Crystal & Symmetry & System & Functional & Remark & Result \\
\hline
IrSn2 & Fm-3m & - & DFT-r2SCAN & - & formation enthalpy -0.3 eV/atom \\
HgTi$_{2}$Se$_{4}$ & C2/m, #12 & - & DFT-HSE06 & - & calculated E$_{g}$ (with SOC) 0.00 eV \\
Zr$_{2}$MnZn & P4/mmm, #123 & - & DFT-r2SCAN & - & wavelength of the dip in R(λ) 440 nm; R$_{min}$ at the reflectivity dip 43 % \\
ZrCl3 & C2/m & - & r2SCAN+rVV10 & - & Wulff shape elongation 1.11; Wulff shape flatness 3.23; percentage area of the main crystallographic form in the equilibrium habit 53 %; area-averaged γ of the equilibrium crystal shape (ECS) 0.21 J/m^2; E$_{f}$ of a 5 nm nanoparticle -2.058 eV/atom; equilibrium morphology sphericity 0.74 \\
Ba3BN3 & P4/mmm & - & DFT-r2SCAN & - & ΔE(VB1–VB2) 0.00 eV \\
Hf$_{2}$Se (dihafnium selenide) & P6$_{3}$/mmc, #194 & - & DFT-r2SCAN & - & cell volume per atom 21 A^3/atom \\
InGaAsP & R3m, #160 & - & r2SCAN and r2SCAN+rVV10 & - & max. polar LO freq. 342 cm^-1 \\
Ni$_{3}$Zn$_{2}$Sb & P$\bar{3}$m1, #164 & - & DFT-r2SCAN & - & 3d orbital population per Ni atom (occupied states) 9.1; normalized first moment of the occupied Ni 3d projected density of states about E$_{F}$ -1.95 eV; 3d orbital population per Zn atom (occupied states) 10; normalized first moment of the occupied Zn 3d projected density of states about E$_{F}$ -7.67 eV; 5s orbital population per Sb atom (occupied states) 1.6; normalized first moment of the occupied Sb 5s projected density of states about E$_{F}$ -11.05 eV \\
HgInGaSe$_{4}$ & I$\bar{4}$, #82 & - & r2SCAN+rVV10 & - & cell volume per atom 27 A^3/atom \\
CeYTh2Se4 & P2/m & - & r2SCAN+rVV10 & - & formation enthalpy -1.9 eV/atom \\
MgZn3Se3Te & R3m & (11-20) surface, 6.2 Å film & DFT-HSE06 & doubtful: the k-points may have missed a band edge, or a crossing of bands & calculated bandgap energy 2.9 eV \\
Li2SeO4·H2O & P21 & - & DFT-r2SCAN & - & phonon free energy F$_{ph}$(50 K) 124 meV atom⁻¹; phonon free energy F$_{ph}$(100 K) 123 meV atom⁻¹; phonon free energy F$_{ph}$(200 K) 115 meV atom⁻¹; phonon free energy F$_{ph}$(298 K) 100 meV atom⁻¹; phonon free energy F$_{ph}$(600 K) 26 meV atom⁻¹; phonon free energy F$_{ph}$(1000 K) -120 meV atom⁻¹ \\
Ba3NiNb2O9 & P-3m1 & - & r2SCAN+U & - & logarithmic volume derivative of the magnetic moment -0.06; K 150 GPa \\
Cs3Cr2Se4 & C2/c & - & r2SCAN+rVV10 & - & formation enthalpy -1.1 eV/atom \\
HfNi5As & P4/mmm & - & DFT (LDA) & - & electronic density of states near the Fermi level (within about 0.2 eV) 0.484 states/eV per atom \\
AgSe$_{2}$O$_{5}$ & C2/c, #15 & - & r2SCAN+rVV10 & - & formation enthalpy -0.7 eV/atom \\